Computed values

crystal & symmetry & theory & net spin moment [Bohr magnetons per atom] \\
\hline
TlPN2 & R32 & r2SCAN+rVV10 & 0.00 \\